Holes in trigonal Li14P2O3N6 (P-3) was studied in r2SCAN with spin–orbit coupling, where its absolute Seebeck coefficient S(T = 600 K) at doping level N = 1e+18 cm⁻³ equals 836 uV/K, its absolute Seebeck coefficient S(T = 600 K) at doping level N = 1e+19 cm⁻³ equals 637 uV/K, its absolute Seebeck coefficient S(T = 600 K) at doping level N = 1e+20 cm⁻³ equals 439 uV/K and its absolute Seebeck coefficient S(T = 600 K) at doping level N = 1e+21 cm⁻³ equals 238 uV/K. Holes in Y2MgTe4 (C2/m) was studied in HSE06 with spin–orbit coupling, where its absolute Seebeck coefficient S(T = 600 K) at doping level N = 1e+18 cm⁻³ equals 541 uV/K, its absolute Seebeck coefficient S(T = 600 K) at doping level N = 1e+19 cm⁻³ equals 348 uV/K, its absolute Seebeck coefficient S(T = 600 K) at doping level N = 1e+20 cm⁻³ equals 180 uV/K and its absolute Seebeck coefficient S(T = 600 K) at doping level N = 1e+21 cm⁻³ equals 57 uV/K.